DFT results

Q: What does r2SCAN give for CaMoO₄ in No. 12?
A: The volume of the unit cell (Z = 8) is 802.6 Å³.

Q: What does r2SCAN+rVV10 give for AlGeLaS₅ in No. 14?
A: The volume of the unit cell is 761.6 Å³, the number of atoms in the cell is 32 and the volume per atom is 23.80 Å³.

Q: What does r2SCAN give for Al₂CoSi in No. 165?
A: The volume of the unit cell (Z = 6) is 313.0 Å³.

Task: estimate the r2SCAN+rVV10 result for Rh₂SbTe₂ in No. 194.
Answer: volume of the unit cell 220.9 Å³ and number of formula units Z 2

Q: What does rev-vdW-DF2 give for NaCl-type SnTe?
A: The volume of the unit cell (8 atoms) is 258.6 Å³.

Q: What does PBEsol give for FrInS2 in C2/c?
A: The volume of the unit cell is 557.3 Å³ and the number of formula units Z is 4.

Task: estimate the rVV10 result for S₃Se₅Ti₄ in No. 6.
Answer: volume of the unit cell (12 atoms) 261.6 Å³

Task: estimate the rev-vdW-DF2 result for BiGa₇Se₂₀ in No. 8.
Answer: volume of the unit cell 1448 Å³, number of formula units Z 2 and volume per atom 25.86 Å³

Q: What does r2SCAN give for La₂O₇Pb₂ in No. 227?
A: The volume of the unit cell is 1335 Å³ and the number of atoms in the cell is 88.

Task: estimate the r2SCAN+rVV10 result for Cs3AuO in P63/mmc.
Answer: volume of the unit cell 355.8 Å³, number of atoms in the cell 10 and volume per atom 35.58 Å³

Q: What does r2SCAN+rVV10 give for As₄K₃NaPt₂ in No. 59?
A: The volume of the unit cell (20 atoms) is 512.4 Å³.

Q: What does SevenNet-l3i5 (machine-learned potential) give for B₄Fe₂Mn₃W in No. 38?
A: The volume of the unit cell (Z = 2) is 184.0 Å³ and the volume per atom is 9.200 Å³.

Task: estimate the PBEsol+D3(BJ) result for Sb in No. 194.
Answer: volume of the unit cell 54.34 Å³ and number of atoms in the cell 2

Q: What does r2SCAN+rVV10 give for C₁₀H₉N₃O₂ in No. 4?
A: The volume of the unit cell (48 atoms) is 447.4 Å³.

Task: estimate the r2SCAN result for Cs4CaCr3I12 in Im-3.
Answer: volume of the unit cell 1636 Å³ and number of atoms in the cell 40

Task: estimate the r2SCAN+D3(BJ) result for In₄S₃Sb₂ in No. 164.
Answer: volume of the unit cell (Z = 1) 222.9 Å³ and volume per atom 24.76 Å³

Q: What does TPSS give for Cr3Si-type Nb₃Pt?
A: The volume of the unit cell (Z = 2) is 139.6 Å³ and the volume per atom is 17.45 Å³.

Q: What does PET-OMat-S (machine-learned potential) give for SrAlAgSn2 in I-4m2?
A: The volume of the unit cell (Z = 2) is 267.3 Å³.

Task: estimate the AM05 result for NbNi₂ in No. 191.
Answer: volume of the unit cell (Z = 1) 37.77 Å³

Task: estimate the PBEsol result for Al₄CuIr in No. 124.
Answer: volume of the unit cell (12 atoms) 184.3 Å³

Q: What does r2SCAN give for PtGa in Pm-3m?
A: The volume of the unit cell is 29.68 Å³, the number of formula units Z is 1 and the volume per atom is 14.84 Å³.

Task: estimate the SevenNet-l3i5 (machine-learned potential) result for fcc Cu.
Answer: volume of the unit cell 47.16 Å³, number of atoms in the cell 4 and volume per atom 11.79 Å³

Task: estimate the HSE06 result for GeMn₂ in No. 139 (remark: doubtful).
Answer: volume of the unit cell (Z = 4) 211.9 Å³

Q: What does HSE06 give for BaZn in No. 63?
A: The volume of the unit cell is 293.6 Å³ and the number of atoms in the cell is 8.